r²SCAN run on LuNaAs2O6 in R3 finished: frequency of the lowest Γ-point optical mode (negative values denote imaginary frequencies) = -104.8 cm^-1, mean electronic dielectric constant ε_∞ = 4.728, mean long-wavelength refractive index = 2.175
optB88-vdW run on Pd2Ba in P6/mmm finished: V/N = 26 Å3/atom
r2SCAN+rVV10 run on BaEuSiS4 in P21/m finished: ΔE_f = -1.9 eV per atom
r²SCAN run on SnFeZr in F-43m finished: V/N = 21 Å3/atom
r²SCAN run on CoMgC in P3m1 finished: V/N = 14 Å3/atom
MACE-MPA-0 (machine-learned potential) run on VAu3O4 in I-42m finished: V/N = 16 Å3/atom
r²SCAN run on ZnGeTeO6 in P312 finished: bulk/shear modulus ratio = 2.30, longitudinal wave velocity = 6.26 km/s, shear sound velocity = 3.28 km/s, average sound speed v_avg = 3.67 km/s, Debye characteristic temperature = 495 K, lower limit of lattice thermal conductivity = 1.5 W/m·K
r2SCAN+rVV10 run on C4O2SCl4 in C2/c finished: electron density-of-states effective mass = 4.7 m_e, effective density of states at the conduction band edge at room temperature = 2.6e+20 cm^-3, energy difference between the first and second conduction bands = 0.00 eV, m_h* = 5.6 m_e, hole density-of-states effective mass = 6.4 m_e, effective valence band density of states (300 K) = 4e+20 cm^-3